Calculated properties

IrPdO4 (P2/m) by r²SCAN → slope of ln(magnetic moment) vs. ln(volume) 3.36, incompressibility K 195 GPa